Computed values

VCrGaC (P3m1, #156), ordered P3m1 structure with 17% unlike-atom pairs / MACE-MPA-0 (machine-learned potential) / energy per atom referenced to the P63mc atomic arrangement -7.503 meV per atom